Computed values

| formula | space group | method | result |
|---|---|---|---|
| Ga1 I1 Y1 | P$\bar{3}$m1 | r2SCAN+rVV10 | cell volume 171.6 Å³; number of formula units Z 2; volume per atom 28.60 Å³ |
| Mg1 O5 Zr2 | Cmcm | GGA-PBE | cell volume (Z = 4) 439.7 Å³ |
| Fe2 Pd1 Pt1 | Cmmm | GGA-PBEsol | cell volume (8 atoms) 106.3 Å³ |
| zinc-blende TaN | F$\bar{4}$3m | optB88-vdW | cell volume (Z = 4) 106.6 Å³; volume per atom 13.33 Å³ |
| C1 N3 Ti4 | Cmmm | MACE-MPA-0 (machine-learned potential) | cell volume (16 atoms) 154.2 Å³ |
| Na2 S3 Th1 | C2/m | HSEsol | cell volume (Z = 4) 572.2 Å³ |
| Al3 Cu4 | R3 | HSE | cell volume (hexagonal axes) 276.6 Å³; number of atoms in the cell 21; volume per atom 13.17 Å³ |
| Co3 N5 W1 | P3m1 | r²SCAN | cell volume (Z = 8) 740.9 Å³; volume per atom 10.29 Å³ |
| Pb4 S1 Sn1 Te4 | R$\bar{3}$m | r2SCAN+rVV10 | cell volume (hexagonal axes) 958.7 Å³; number of atoms in the cell 30 |
| Bi1 Sb1 | P6$_{3}$mc | PET-MAD-S 1.6 (machine-learned potential) | cell volume (4 atoms) 163.4 Å³; volume per atom 40.85 Å³ |
| Au3 Cu2 Pd3 | Amm2 | GGA-PBEsol | cell volume 235.7 Å³; number of formula units Z 2 |
| Al2 La4 O1 | I4/mmm | HSE | cell volume 403.7 Å³; number of formula units Z 2 |